Computed values

r2SCAN predicts that Ba2Ru4Ge3As [Amm2] has an interband ε2 (0.5 eV) of 21, an interband ε2 (0.75 eV) of 17, an interband ε2 (1 eV) of 14, an interband ε2 (1.25 eV) of 15, an interband ε2 (1.5 eV) of 16 and an interband ε2 (2 eV) of 12.
HSE06 gives CaAgSF [P4/nmm] a theoretical least direct gap of 2.32 eV.
r²SCAN+U gives quadruple perovskite CeCu₃Mn₄O₁₂ a colour CIELAB (L*) of 56, a colour CIELAB (a*) of 1, a colour CIELAB (b*) of -3 and a colour CIELAB (C*) of 4.
G0W0 with the Bethe-Salpeter equation (from r²SCAN) gives breyite (CaSiO₃) [P-1] a theoretical optical gap by G0W0 and the Bethe-Salpeter equation of 7.29 eV, an energy of the lowest direct exciton by G0W0 and the Bethe-Salpeter equation of 7.29 eV and a theoretical binding energy of the exciton that the optical gap counts of 0.69 eV.
r2SCAN gives the Mg-Pd-Au-Zn compound Mg₂PdAu₄Zn [P4/mmm] a mean Bader charge (Mg) of 1.64 e, a mean Bader charge (Pd) of -0.30 e, a mean Bader charge (Au) of -0.85 e and a mean Bader charge (Zn) of 0.44 e.
r2SCAN predicts that the vanadium boride VB₃ [Amm2] has a plasma frequency of 4.07 eV, a rms Fermi velocity of 3.93 ×10⁵ m/s, a resistivity times mean free path of 12.4 ×10⁻¹⁶ Ω m², a lowest plasma frequency of 3.31 eV, a highest plasma frequency of 4.58 eV and a resistivity times mean free path along best axis of 9.79 ×10⁻¹⁶ Ω m².
r²SCAN+rVV10 gives P4/mcc NbTe4(100) on P2/c YTaO4(11-1) (remark: this method failed a lab check: work of separation) a work of separation of 0.34 J/m².
r²SCAN+rVV10 predicts that Ra₂AsI [R-3m] has an electron mass (in the ab plane) of 0.46 m_e and an electron mass (along c) of 0.45 m_e.
HSE06 predicts that a chemically disordered alloy of CuB₀.₂₅Ga₀.₇₅S₂ [I-42d] has a theoretical band gap of 2.52 eV.
r2SCAN predicts that the Mn-Fe-Al compound MnFeAl₂ [P4/mmm] has a states at the Fermi level of 0.46 per eV per atom.
Boltzmann equation in r²SCAN gives α-Mg₂V₂O₇ a share of the lattice thermal conductivity that is tunnelling between modes at 300 K by the Boltzmann equation in r2SCAN of 8.93 %, a ratio of the best direction's lattice thermal conductivity to the worst's at 300 K by the Boltzmann equation in r2SCAN of 1.21, a lattice thermal conductivity in its worst direction at 300 K by the Boltzmann equation in r2SCAN of 6.12 W/(m K), a mean width of the phonons, as a share of their frequency, in r2SCAN at 300 K of 1.4 % and a mean lattice thermal conductivity at 300 K by the Boltzmann equation in r2SCAN of 6.94 W/(m K).
r2SCAN predicts that half-Heusler TaFeSb ((111) biaxial strain, ε = +2.4%) has an energy relative to the unstrained cell of 18.46 meV/atom and a mean in-plane stress, positive in tension of 6.996 GPa.
r²SCAN+rVV10 predicts that the cesium lithium thallium chloride Cs₂LiTlCl₆ [Fm-3m] has a mean Bader charge (Cs) of 0.88 e, a mean Bader charge (Li) of 0.92 e, a mean Bader charge (Tl) of 1.41 e and a mean Bader charge (Cl) of -0.68 e.
r²SCAN+U gives monoclinic Sr₂MnMoO₆ (at 300 kelvin) a cubic forces at classical thermal displacements percent of harmonic of 17, a four phonon percent of heat carrying phonons scattering of 10 and a tunnelling percent of conductivity of 21.
r2SCAN gives the CdGaAsS(11-20) surface [R3m] (12.1 Å thick film) a surface electron affinity of 3.95 eV.
r2SCAN predicts that BaV3Au [P4/nmm] has a volume of 21.7 Å³/atom.
r2SCAN predicts that CaInO2I [C2/m] has an electron effective mass of 0.34 m_e.
r2SCAN predicts that the Sr-Pd-Pb compound SrPd₂Pb₂ [P4/nmm] has a density of 9.44 g/cm³, an energy above competing phases of 18 meV/atom, a cohesive energy of 3.67 eV/atom and a states at Fermi level of 0.51 per eV per atom.
r²SCAN+rVV10 with HSE06 band edges gives lithium substituting for cadmium in Cu₂CdGeTe₂Se₂ [Fmm2] a transition level above valence band (0/-1) of 0.03 eV and a transition level below conduction band (0/-1) of 0.58 eV.
r2SCAN predicts that LaAu5Al2 [Immm] has a field gradient Vzz (La) of -8.93 ×10²¹ V/m², a field gradient's asymmetry (La) of 0.95, a quadrupole coupling size (La) of 44.5 MHz, a highest NQR line (La) of 8.60 MHz, a field gradient Vzz (Al) of 2.34 ×10²¹ V/m² and a field gradient's asymmetry (Al) of 0.53.
r²SCAN+rVV10 gives the bismuth indium tin telluride BiInSn₂Te₅ [Cmc2₁] a hole mass (along c) of 0.75 m_e, a hole mass (along a) of 0.80 m_e and a hole mass (along b) of 2.3 m_e.
r2SCAN predicts that NiNb4C2S4 [P2/m] has an elastic constant (C44) of 76.1 GPa, an elastic constant (C55) of 73.9 GPa, an elastic constant (C66) of 104 GPa, an elastic constant (C15) of 10.9 GPa, an elastic constant (C25) of -11.8 GPa and an elastic constant (C35) of -6.5 GPa.
r²SCAN+rVV10 shifted to the HSE06 gap gives Sb₂TeS₂ [R3m] a refractive index at long wavelengths of 4.65, an electronic permittivity of 21.6, a refractive index at 589 nm of 5.79, a birefringence at long wavelengths of 0.543, a birefringence at 589 nm of 1.081 and an onset of direct absorption at 1 per μm of 1.06 eV.
r²SCAN+rVV10 gives a neutral Cd interstitial in Pb5CdS3Se3 [Pmm2] (24-atom cell, from the pure elements) (remark: doubtful: it includes the strain energy of another functional's geometry) a formation energy of 1.67 eV.
r²SCAN+rVV10 gives K2PbHgI4 [C2/m] a volume of 40.3 Å³/atom.
r²SCAN+rVV10 predicts that Cs₂RhOCl₅ [Cmcm] has a hole mass (along c) of 14 m_e and a hole mass (along a) of 42 m_e.
LDA predicts that the (001) surface plane of Fe-Pt-Pd compound Fe₄Pt₂Pd₃ [C2/m] (15.3 Å thick film) has a work function of 4.56 eV.
r²SCAN+rVV10 and r²SCAN gives CaBi₂O(BO₃)₂ [Pnma] a mean longitudinal polar phonon of 50 meV.
r2SCAN predicts that the lithium iron hydride Li₃FeH₇ [Cm] has a nearest neighbours (Fe–H) of 1.50 Å and a nearest neighbours (Li–H) of 1.82 Å.
r2SCAN predicts that the Mg-In-Al compound Mg₉InAl₂ [P4/mmm] has a resistivity times mean free path along worst axis of 11.1 ×10⁻¹⁶ Ω m².
phonons at Γ and the response to a field (r²SCAN) gives the sodium tungsten phosphide Na₆WP₄ [P6₃mc] a static permittivity, as AMSET was given it of 9.5 and a polar phonon's effective energy of 31 meV.
LDA predicts that PbGe7 [I-42m] has a lowest optical phonon at the zone centre (negative if imaginary) of 60.11 cm⁻¹.